According to DFT (r2SCAN), Na3MoO3N (Pmn2_1) has a Pugh ratio (K/G) of 2.70, a v_l of 4.75 km s⁻¹, a shear wave velocity of 2.36 km s⁻¹, an average speed of sound of 2.65 km s⁻¹, a T_Debye of 316 K and a minimum lattice thermal conductivity of 0.84 W/(m·K).

At the r2SCAN+rVV10 level, KYCdCl6 (P-31c) shows a Pugh ratio (K/G) of 2.61, a v_l of 3.22 km s⁻¹, a shear wave velocity of 1.62 km s⁻¹, an average speed of sound of 1.82 km s⁻¹, a T_Debye of 175 K and a minimum lattice thermal conductivity of 0.38 W/(m·K).

According to DFT (r2SCAN), ZrCr2CP (Cmcm) (remark: metallic, and in good metals electrons carry most of the heat) has a Pugh ratio (K/G) of 1.87, a v_l of 7.20 km s⁻¹, a shear wave velocity of 4.02 km s⁻¹, an average speed of sound of 4.48 km s⁻¹, a T_Debye of 572 K and a minimum lattice thermal conductivity of 1.6 W/(m·K).

At the r2SCAN+U level, NiF3 (R-3) shows a Pugh ratio (K/G) of 1.26, a v_l of 5.11 km s⁻¹, a shear wave velocity of 3.17 km s⁻¹, an average speed of sound of 3.50 km s⁻¹, a T_Debye of 473 K and a minimum lattice thermal conductivity of 1.3 W/(m·K).

According to DFT (r2SCAN), InTi4S8 (F-43m) has a Pugh ratio (K/G) of 2.06, a v_l of 5.55 km s⁻¹, a shear wave velocity of 3.02 km s⁻¹, an average speed of sound of 3.37 km s⁻¹, a T_Debye of 367 K and a minimum lattice thermal conductivity of 0.87 W/(m·K).

According to DFT (r2SCAN), SmCo4B (P6/mmm) (remark: metallic, and in good metals electrons carry most of the heat) has a Pugh ratio (K/G) of 2.17, a v_l of 5.46 km s⁻¹, a shear wave velocity of 2.92 km s⁻¹, an average speed of sound of 3.26 km s⁻¹, a T_Debye of 418 K and a minimum lattice thermal conductivity of 1.2 W/(m·K).

At the DFT (r2SCAN) level, Pr5GeSi2 (I4/mcm) (remark: metallic, and in good metals electrons carry most of the heat) shows a Pugh ratio (K/G) of 1.84, a v_l of 3.99 km s⁻¹, a shear wave velocity of 2.24 km s⁻¹, an average speed of sound of 2.49 km s⁻¹, a T_Debye of 245 K and a minimum lattice thermal conductivity of 0.52 W/(m·K).

According to DFT (r2SCAN), half-Heusler FeTiTe has a Pugh ratio (K/G) of 1.89, a v_l of 5.90 km s⁻¹, a shear wave velocity of 3.28 km s⁻¹, an average speed of sound of 3.66 km s⁻¹, a T_Debye of 427 K and a minimum lattice thermal conductivity of 1.1 W/(m·K).

According to r2SCAN+rVV10, Ti2CF2 (P-3m1) (remark: metallic, and in good metals electrons carry most of the heat) has a Pugh ratio (K/G) of 1.61, a v_l of 6.04 km s⁻¹, a shear wave velocity of 3.53 km s⁻¹, an average speed of sound of 3.91 km s⁻¹, a T_Debye of 522 K and a minimum lattice thermal conductivity of 1.5 W/(m·K).

At the DFT (r2SCAN) level, Gd3Bi5O12 (I-43m) shows a Pugh ratio (K/G) of 1.64, a v_l of 3.79 km s⁻¹, a shear wave velocity of 2.20 km s⁻¹, an average speed of sound of 2.44 km s⁻¹, a T_Debye of 283 K and a minimum lattice thermal conductivity of 0.69 W/(m·K).

At the r2SCAN+rVV10 level, CoZr6Br15 (Im-3m) shows a Pugh ratio (K/G) of 1.48, a v_l of 3.58 km s⁻¹, a shear wave velocity of 2.13 km s⁻¹, an average speed of sound of 2.36 km s⁻¹, a T_Debye of 233 K and a minimum lattice thermal conductivity of 0.48 W/(m·K).

According to r2SCAN+U, Pb2MnReO6 (I4mm) has a Pugh ratio (K/G) of 2.25, a v_l of 3.65 km s⁻¹, a shear wave velocity of 1.93 km s⁻¹, an average speed of sound of 2.16 km s⁻¹, a T_Debye of 267 K and a minimum lattice thermal conductivity of 0.72 W/(m·K).